Simulation summary

formula, symmetry, system, theory, electronic specific-heat coefficient γ [mJ/(mol K²)]
intermetallic V₅Pt₇, No. 12, -, PBEsol+DMFT, 35.40
hafnium titanium niobium nitride HfTiNbN₃, No. 107, at 3 gigapascals, PBEsol+DMFT, 5.280
intermetallic RhPtNi₂, No. 119, "(100) facet, thickness t = 5.5 Å", PBEsol+DMFT, 45.16
molybdenum vanadium selenide MoVSe₄, No. 187, -, PBEsol+DMFT, 15.090
WVS₃Se, No. 156, ε_biax = +0.5% in the (0001) plane, PBEsol+DMFT, 12.792
intermetallic CoNiCu₃Al₅, No. 99, -, PBEsol+DMFT, 11.76
iron cobalt copper boride Fe₄CoCu₃B₄, No. 38, -, PBEsol+DMFT, 123.5
intermetallic Zr₂NiSn, No. 11, -, PBEsol+DMFT, 8.908
intermetallic RuRhAl₄, No. 65, -, PBEsol+DMFT, 10.218
intermetallic Rh₂Pt₅, No. 12, -, PBEsol+DMFT, 39.816
Ca2Fe2N3, C2/m, -1.6% uniaxial strain along [010], PBEsol+DMFT, 24.059
ruthenium iridium germanide RuIrGe₂, No. 26, -, PBEsol+DMFT, 3.304